We ran r2SCAN+U on V2O4(OH) [No. 12] and found that its ρ is 3.24 g/cm^3. We ran DFT-r2SCAN on SrAu2Ga2 [P4/nmm] and found that its ρ is 9.66 g/cm^3, its decomposition energy (negative if stable) is -20 meV per atom, its cohesive energy (E_coh) is 3.49 eV per atom and its density of states at the Fermi energy is 0.41 per eV per atom. We ran r2SCAN+U on NaCr(SeO3)2 [No. 143] and found that its ρ is 3.94 g/cm^3 and its decomposition energy (negative if stable) is 67 meV per atom. We ran DFT-r2SCAN on MgRuSn4 [I4/mcm] and found that its ρ is 7.68 g/cm^3, its decomposition energy (negative if stable) is -18 meV per atom, its cohesive energy (E_coh) is 3.68 eV per atom and its density of states at the Fermi energy is 0.22 per eV per atom. We ran r2SCAN+rVV10 on La2(Te2O4)(SO4)2 [No. 14] and found that its ρ is 4.73 g/cm^3, its decomposition energy (negative if stable) is 58 meV per atom and its cohesive energy (E_coh) is 5.11 eV per atom. We ran r2SCAN+rVV10 on Ba2BiSbTe5 [Cmc21] and found that its ρ is 6.13 g/cm^3. We ran DFT-r2SCAN on Ni4SiB [No. 174] and found that its ρ is 7.81 g/cm^3, its decomposition energy (negative if stable) is 33 meV per atom, its cohesive energy (E_coh) is 5.30 eV per atom and its density of states at the Fermi energy is 0.49 per eV per atom. When tetragonal SrNbO3 is calculated with DFT-r2SCAN, the ρ is 5.79 g/cm^3. We ran r2SCAN+U on NiMn4O8 [C2/m] and found that its ρ is 4.63 g/cm^3 and its decomposition energy (negative if stable) is 61 meV per atom. When Ca2VO4 [No. 139] is calculated with DFT-r2SCAN, the ρ is 3.913 g/cm^3, the ⟨dNN⟩ is 2.004 angstrom, the unit-cell edge length a is 3.712 angstrom, the lattice constant c is 12.02 angstrom and the average Ca-site bond length (9 nearest neighbors) is 2.562 angstrom. We ran DFT-r2SCAN on a-B14Co50Fe36 (remark: a learned potential made the glass) and found that its mass density is 8.064 g/cm^3, its mean coordination number (MCN) is 12.4, its mean bond distance is 2.471 angstrom and its energy of formation is 0.0289 eV per atom. When Ru4GaAl4Ge [No. 99] is calculated with DFT-r2SCAN, the ρ is 7.97 g/cm^3, the decomposition energy (negative if stable) is 19 meV per atom, the cohesive energy (E_coh) is 5.25 eV per atom and the density of states at the Fermi energy is 0.13 per eV per atom. We ran DFT-r2SCAN on Ba2Nb4O7 [No. 123] and found that its ρ is 6.66 g/cm^3, its decomposition energy (negative if stable) is 73 meV per atom, its cohesive energy (E_coh) is 6.50 eV per atom and its density of states at the Fermi energy is 0.20 per eV per atom. We ran DFT-r2SCAN on V7Mn8Ge [No. 221] and found that its ρ is 6.72 g/cm^3, its decomposition energy (negative if stable) is 3 meV per atom, its cohesive energy (E_coh) is 4.14 eV per atom and its density of states at the Fermi energy is 0.46 per eV per atom. We ran a learned potential on non-crystalline Ga13Ge19Te68 and found that its mass density is 5.278 g/cm^3, its number density n is 28.99 atoms/nm³ and its average CN is 2.803. When non-crystalline Al2O3-doped TiO2 (17.6 mol% Al2O3) is calculated with r2SCAN+rVV10 (remark: a learned potential made the glass), the mass density is 3.723 g/cm^3, the elastic modulus (E) is 136.099 GPa, the average cation coordination is 5.348, the mean bond distance is 1.906 angstrom and the energy of formation is -3.264 eV per atom. When Cd2O(SO4) [No. 15] is calculated with DFT-r2SCAN, the ρ is 5.06 g/cm^3, the decomposition energy (negative if stable) is 37 meV per atom and the cohesive energy (E_coh) is 3.84 eV per atom. We ran DFT-r2SCAN on Ni2CuC2 [P-3m1] and found that its ρ is 6.63 g/cm^3, its decomposition energy (negative if stable) is 21 meV per atom, its cohesive energy (E_coh) is 5.66 eV per atom and its density of states at the Fermi energy is 0.53 per eV per atom. We ran DFT-r2SCAN on SmPd4Au4 [No. 139] and found that its ρ is 14.52 g/cm^3, its decomposition energy (negative if stable) is 30 meV per atom and its density of states at the Fermi energy is 0.30 per eV per atom. When MnRh3Al4 [No. 229] is calculated with revTPSS, the ρ is 7.54 g/cm^3 and the density of states at the Fermi energy is 0.61 per eV per atom. When non-crystalline Si0.78Zr0.22OxNy (N/(N+O) = 0.29) is calculated with r2SCAN+rVV10 (remark: a learned potential made the glass), the mass density is 3.24 g/cm^3. When Ti8In [No. 139] is calculated with DFT-r2SCAN, the ρ is 5.17 g/cm^3. We ran DFT-r2SCAN on TiZr2N [No. 71] and found that its ρ is 5.995 g/cm^3, its ⟨dNN⟩ is 2.148 angstrom and its mean interatomic distance between titanium and its 2 nearest neighbouring atoms is 2.041 angstrom. We ran DFT-r2SCAN on NaSc2AsTe2 [No. 166] (no spin) and found that its ρ is 4.76 g/cm^3, its cohesive energy (E_coh) is 4.20 eV per atom and its density of states at the Fermi energy is 0.039 per eV per atom.